DFT results

With r2SCAN, we obtain for the (010) surface of BaY4Si5O17 (P21/m) (ending in half a plane of O over O and Y, from the bulk band edges) a surface electron affinity χ of 1.6 eV. With HSE06, we obtain for the triclinic AsF7Sr(001) surface (P-1) (outermost layer F, subsurface F, from the bulk band edges) a surface electron affinity χ of 3.8 eV. With HSE06, we obtain for the monoclinic IrO4Y(001) surface (P2_1/c) (outermost layer O, subsurface Y, from the bulk band edges) a surface electron affinity χ of 4.3 eV. With r2SCAN, we obtain for the rhombohedral Ba2LaO6Sb(01-12) surface (R-3) (outermost layer O, subsurface 2 Ba, from the bulk band edges) a surface electron affinity χ of -0.6 eV. With r2SCAN+rVV10, we obtain for the orthorhombic germanium monoxide(120) surface (Pca2_1) (outermost layer Ge, subsurface O, from the bulk band edges) a surface electron affinity χ of 2.9 eV. With HSE06, we obtain for the monoclinic As4Ga2Sr3(001) surface (C2/c) (outermost layer a half-occupied layer of Sr, subsurface GaAs, from the bulk band edges) a surface electron affinity χ of 2.3 eV. With HSE06, we obtain for the tetragonal AgAlMg2S4(110) surface (I-42m) (outermost layer S, subsurface 2 Mg, from the bulk band edges) a surface electron affinity χ of 3.2 eV. With WC, we obtain for a sheet of K2O an electron affinity χ of 1.0 eV. With HSE06, we obtain for the orthorhombic CaFe5O7(001) surface (Cmcm) (outermost layer Fe, subsurface O, from the bulk band edges) a surface electron affinity χ of 3.7 eV. With r2SCAN+U+rVV10, we obtain for the triclinic C14H28CoN2O12(101) surface (P-1) (outermost layer H2N (out of H5NO2), subsurface 2 C (out of C2O), 2 C (out of C2H), 2 H (out of 3 H) and C, from the bulk band edges) a surface electron affinity χ of 3.5 eV. Calculations on the orthorhombic potassium metavanadate(100) surface (Pbcm) (outermost layer O, subsurface O, V and O, from the bulk band edges) with r2SCAN yield a surface electron affinity χ of 5.5 eV. With LDA, we obtain for a 2D sheet of monoclinic BrRhTe (P2_1/m) (thickness 1 layer) a surface electron affinity χ of 5.5 eV. Calculations on the (010) surface of Na2HOBr (P21/m) (5.6 Å film) with PBEsol yield a surface electron affinity χ of 2.0 eV. Calculations on the trigonal ordered MgTe0.8Se0.2(10-10) surface (P3m1) (outermost layer Mg5Te3Se2, subsurface Mg5Te5, from the bulk band edges) with r2SCAN+rVV10 yield a surface electron affinity χ of 3.5 eV. With r2SCAN+U, we obtain for the monoclinic O4TiV(10-1) surface (P2_1/c) (outermost layer 2 O, subsurface TiV, from the bulk band edges) a surface electron affinity χ of 6.1 eV. With r2SCAN, we obtain for the orthorhombic ordered In0.5Al0.5N(010) surface (Pna2_1) (film thickness 16.6 Å) a surface electron affinity χ of 4.0 eV. With r2SCAN, we obtain for the monoclinic BaGaO5Sb(100) surface (C2/c) (outermost layer O, subsurface O and BaGaSbO, from the bulk band edges) a surface electron affinity χ of 4.0 eV. With HSE06, we obtain for the (11-20) surface of PKU-5 (Al4B6O15) (ending in O over Al, from the bulk band edges) a surface electron affinity χ of 1.3 eV. With r2SCAN+rVV10, we obtain for the monoclinic Cs3P2S8Sm(101) surface (P2_1/c) (outermost layer Cs (out of CsS), subsurface a half-occupied layer of S, S, S (out of CsS), S (out of CsS), 2 P (out of CsP2S), CsS (out of CsP2S), Cs (out of CsS), Sm, 2 S, Cs (out of CsS), 2 S, a half-occupied layer of S, S, S (out of CsS) and 2 S, from the bulk band edges) (remark: 4f levels left out) a surface electron affinity χ of 2.2 eV. Calculations on the cubic ordered In0.75Ga0.25P(110) surface (P-43m) (outermost layer P, subsurface 2 In, from the bulk band edges) with HSE06 yield a surface electron affinity χ of 4.0 eV. With HSE06, we obtain for the (001) surface of MgB2S4O16 (C2/c) (ending in O over SO, from the bulk band edges) a surface electron affinity χ of 2.1 eV. With r2SCAN+rVV10, we obtain for the monoclinic Rb2C6O4Br2·2H2O(101) surface (P2_1/c) (outermost layer Rb (out of RbC2O2H), subsurface Br, a half-occupied layer of H, O, C, C2O2H (out of RbC2O2H), RbC2O2H, C, O, Br, 2 H, Br, O, C, RbC2O2H and RbC2O2H, from the bulk band edges) a surface electron affinity χ of 3.0 eV. Calculations on the akermanite dicalcium magnesium disilicate(001) surface (outermost layer a half-occupied layer of Ca, subsurface 2 O, from the bulk band edges) with HSE06 yield a surface electron affinity χ of -1.4 eV. Calculations on the tetragonal CaCoF6Ni(001) surface (P4_2nm) (outermost layer 2 F, subsurface Ni, from the bulk band edges) with r2SCAN+U yield a surface electron affinity χ of 2.6 eV.